1. InGa2P2As (P3m1): PBE unit cell volume (Z = 1) 142.0 Å³, volume per atom 23.67 Å³
2. orthorhombic Cu$_6$S$_5$Se (C222): PET-OMat-S (machine-learned potential) unit cell volume (Z = 2) 434.1 Å³
3. monoclinic SnPbC$_3$Si$_3$ (Pm): MACE-MPA-0 (machine-learned potential) unit cell volume 132.7 Å³, number of formula units Z 1
4. orthorhombic RbCuZrSe$_3$ (rubidium copper zirconium selenide) (Cmcm): PBE unit cell volume (24 atoms) 627.6 Å³, volume per atom 26.15 Å³
5. hexagonal Ca-Pd-Be compound Ca$_2$PdBe$_3$ (P6$_3$/mmc): r2SCAN unit cell volume (12 atoms) 202.1 Å³, volume per atom 16.84 Å³
6. orthorhombic Ag$_2$FeBr$_4$ (silver iron bromide) (Cmmm): PBEsol unit cell volume 350.7 Å³, number of formula units Z 2
7. B1 TaC: rSCAN unit cell volume (8 atoms) 88.80 Å³
8. trigonal Tl$_6$Al$_5$GaS$_3$Se$_9$ (P31m): r2SCAN+D3(BJ) unit cell volume 645.8 Å³, number of atoms in the cell 24, volume per atom 26.91 Å³
9. rhombohedral LaNi$_2$Si (lanthanum nickel silicide) (R-3m): HISS unit cell volume (hexagonal axes, 12 atoms) 206.2 Å³
10. Hf2VSi2Ge (Cmmm): PET-MAD-S 1.6 (machine-learned potential) unit cell volume 195.3 Å³, number of atoms in the cell 12
11. monoclinic SnGe$_3$Si$_2$N$_8$ (Pm): PBE unit cell volume 176.3 Å³, number of formula units Z 1, volume per atom 12.59 Å³
12. triclinic CaBeP$_2$Te$_3$Se$_3$ (P1): r2SCAN+D3(BJ) unit cell volume 284.9 Å³, number of formula units Z 1
13. Ag2CoV2Se6 (C2/m): r2SCAN unit cell volume (Z = 4) 979.0 Å³, volume per atom 22.25 Å³
14. tetragonal ScHfAs (scandium hafnium arsenide) (P4/nmm): r2SCAN unit cell volume 119.2 Å³, number of formula units Z 2
15. Y3ScHfZrO10 (No. 8): r2SCAN unit cell volume (32 atoms) 481.0 Å³
16. orthorhombic MnGa$_7$Mo$_8$O$_{32}$ (manganese gallium molybdenum oxide) (Fmm2): HSE06 unit cell volume 2028 Å³, number of atoms in the cell 192